{"formula": "RuAg2CuO4", "sg": "P2/m", "xc": "DFT (PBEsol)", "remark": "doubtful", "conventional cell volume (8 atoms) [Å³]": 98.53}
{"formula": "monoclinic AgAuTeS3", "sg": "No. 11", "xc": "DFT (r2SCAN)", "conventional cell volume [Å³]": 280.3, "number of formula units Z": 2}
{"formula": "cubic BeIn5O8", "sg": "No. 216", "xc": "DFT (PBEsol)", "conventional cell volume [Å³]": 708.9, "number of formula units Z": 4, "volume per atom [Å³]": 12.66}
{"formula": "monoclinic AgPbCl3", "sg": "No. 6", "xc": "HSEsol", "conventional cell volume (Z = 1) [Å³]": 158.3, "volume per atom [Å³]": 31.66}
{"formula": "Cd6TeSe5", "sg": "Cm", "xc": "DFT (r2SCAN)", "conventional cell volume [Å³]": 716.8, "number of atoms in the cell": 24}
{"formula": "monoclinic In3GaN3Sb", "sg": "No. 6", "xc": "r2SCAN+SOC", "conventional cell volume (8 atoms) [Å³]": 153.3, "volume per atom [Å³]": 19.16}
{"formula": "LaSnSiSb", "sg": "Pmmm", "xc": "TM", "conventional cell volume (Z = 1) [Å³]": 96.80}
{"formula": "full-Heusler ZrCo2Ga", "sg": "No. 225", "xc": "rMS-RPBEl", "conventional cell volume (16 atoms) [Å³]": 219.7}